DFT results

formula, symmetry, method, "resistivity × MFP, worst axis [×10⁻¹⁶ Ω m²]"
orthorhombic Au4 Cu8 In1, Pmm2, r²SCAN, 15.1